DFT results

Compound; Symmetry; Functional; Remark; Result
ZrCoSn; F-43m; r2SCAN; -; total magnetic moment 0.00 μB/formula unit
RbMnI3; P6_3/mmc, hexagonal; r2SCAN+U; -; magnetic moment 0.00 μB/formula unit
Zn2AlO2(AsO4); Pma2, orthorhombic; r2SCAN+rVV10; -; magnetic moment 0.00 μB/formula unit
RbCO2F; Pnma; r2SCAN; -; net moment 0.00 μB/formula unit
NaYTiO4; Pbcm; r2SCAN; -; total magnetic moment 0.00 μB per formula unit
Ti3MoRu3Co; P4mm, tetragonal; HSE06; another spin order may be lower; magnetic moment 2.39 μB per formula unit
Ba3Fe4WO12; P312, trigonal; r2SCAN+U; -; magnetic moment 0.00 μB per formula unit
Mg3CoAl2O8; C2/m, monoclinic; r2SCAN+U; -; total magnetic moment per formula unit 0.00 μB
Cs2PdSb2; Cmcm, orthorhombic; PBE; -; total magnetic moment 0.00 μB per formula unit
Gd2IrPb; P4/mmm; r2SCAN; -; net magnetic moment 0.00 μB per formula unit
Fe2OSe; Cmmm; optB86b-vdW+U; -; net moment 0.00 μB/formula unit
TlAg2Np3S8; R3m, rhombohedral; r2SCAN+rVV10; -; magnetic moment per formula unit 9.19 μB
Cr2Au5Si; Pbam, orthorhombic; optB86b-vdW; not the ground state; net magnetic moment 7.32 μB/formula unit
Nb3As2Te2; P-3m1, trigonal; optB86b-vdW; -; total magnetic moment 0.00 μB/formula unit
Fe2UO6; P2_1, monoclinic; r2SCAN; -; magnetic moment 0.00 μB per formula unit
Ca3Pt2Si2; Pbcm, orthorhombic; r2SCAN; -; total magnetic moment per formula unit 0.00 μB
Ca2Ti2As2OCl2; I4/mmm, tetragonal; PBEsol; -; net magnetisation 0.00 μB per formula unit
Fe2NiGa inverse Heusler alloy; -; MS-PBEl; -; total magnetic moment per formula unit 5.01 μB
InCl3; R-3c, rhombohedral; r2SCAN+rVV10; -; total magnetic moment per formula unit 0.00 μB
Ag4Sn; R-3m, rhombohedral; vdW-DF-cx; -; net magnetisation 0.00 μB per formula unit
CaCl2; P42/mnm; r2SCAN; -; net magnetic moment 0.00 μB per formula unit
Fe6NiPt; P4/mmm, tetragonal; PBEsol; another spin order may be lower; magnetic moment 16.83 μB per formula unit
Ru3Co4Ag; P1, triclinic; HSE06; another spin order may be lower; magnetic moment 9.62 μB/formula unit
V2B4O7(BO3); P321, trigonal; PBE; -; total magnetic moment per formula unit 5.00 μB
SrCaFeNbO6; Cc, monoclinic; r2SCAN; -; total magnetic moment per formula unit 0.00 μB
Fe3Co3Pt2; Pmm2, orthorhombic; LDA; another spin order may be lower; magnetic moment per formula unit 13.34 μB
Nb9Ir26Zn9; C2/m; r2SCAN; -; total magnetic moment 0.00 μB/formula unit
Rb2Tl3PuO6; C2/m; r2SCAN; -; total spin moment per formula unit 1.00 μB
Fe2MnNi5; Pmmm, orthorhombic; r2SCAN; another spin order may be lower; net magnetic moment 13.12 μB/formula unit
Mn4Zn3GaSi4; Amm2, orthorhombic; LDA; another spin order may be lower; total spin moment per formula unit 8.07 μB
Gd2Mo3O12; C2/c, monoclinic; HSE06; the magnetic order is undecided; net magnetic moment 0.00 μB/formula unit
La2SnO2S3; Cmc2_1, orthorhombic; r2SCAN; -; magnetic moment per formula unit 0.00 μB